Computed values

| compound | symmetry | functional | ΔHf [eV/atom] |
|---|---|---|---|
| titanium tantalum oxide (TiTaO₄) | Cmmm | DFT-r2SCAN | -3.12 |